crystal; space group; case; experiment; theory; remark; result
BiPuO₄; I4₁/amd, no. 141; -; -; r2SCAN+U; -; "saturation magnetization 0.46 T; spin polarization P at the Fermi energy 35 %"
W₄BeB₃; Pmm2, no. 25; -; -; r2SCAN meta-GGA; -; ρλ figure of merit along the worst transport axis 11.8 ×10⁻¹⁶ Ω m²
NiAs-type CrTe; P63/mmc; -; saturation moment per atom 1.23 μB (NiAs type); MS-PBEl; -; magnetic moment 2.0 μB per atom
LaNiRhGaSn; P4/nmm, no. 129; -; -; r2SCAN meta-GGA; -; "principal component of the electric field gradient at the lanthanum site -1.85 ×10²¹ V/m²; La quadrupolar asymmetry parameter ηQ 0.00; size of the La NMR quadrupolar coupling CQ 9.21 MHz; highest-frequency La NQR line 1.97 MHz; principal component of the electric field gradient at the nickel site -1.67 ×10²¹ V/m²; Ni quadrupolar asymmetry parameter ηQ 0.00"
La₅InAl₄; P4/mmm, no. 123; -; -; r2SCAN meta-GGA; -; "colour parameter L* 81; a* (CIELAB colour) 1; CIELAB b* (+ yellow, − blue) -8; chroma (C*ab) 8"
Ga3B15P16O2; Cm; middle pair; -; BEEF-vdW; doubtful: it includes the strain energy of another functional's geometry; energy of the pair relative to the two isolated defects -5.025 eV
RbAgZrSeS₂; Cmcm, no. 63; -; -; r2SCAN meta-GGA; -; "crystal density 4.65 g/cc; signed distance to the hull of all other phases (positive above) 67 meV/atom; cohesive energy Ec 4.26 eV/atom"
SrSn₃Se₄; Pm, no. 6; -; -; r2SCAN+rVV10; -; B0 33 GPa